Computed values

Crystal & Space group & System & Theory & Result \\
\hline
BaGa2O4 (barium gallate) & #88 & - & r2SCAN+D3(BJ)-ATM & minimum optical phonon frequency ω_min at the Γ point (imaginary modes negative) -66.75 cm-1; mean electronic dielectric constant ε∞ 4.056; zero-frequency electronic refractive index (directional average) 2.014; optical anisotropy Δn (ne − no) 0.090 \\
monoclinic hafnium(IV) oxide & - & carbon–lutetium complex (C_{O}–Lu_{Hf}) & HSE06 hybrid DFT & metastable (4+/3+) charge transition level above the VBM 1.71 eV; metastable (4+/3+) charge transition level below the CBM 3.97 eV; metastable (2+/+) charge transition level above the VBM 3.28 eV; metastable (2+/+) charge transition level below the CBM 2.41 eV; metastable (+/0) charge transition level above the VBM 2.99 eV; metastable donor ionization energy (+/0) 2.69 eV \\
orthorhombic Ca3GeO (110)/hexagonal molybdenum diselenide (0001) interface & - & - & r2SCAN+rVV10 & separation work 0.679 J/m^2; smallest cross-interface atomic separation 2.72 Å; interface dipole (ID) -1.57 eV \\
ordered Ba0.625Sr0.125Ca0.25 & #26 & - & r2SCAN meta-GGA & magnetization M 0.0 μB per atom \\